Calculated properties

At the HSE06 level, Ag2BeGeS4 (space group #7) shows a total spin moment of 0.00 μB/formula unit.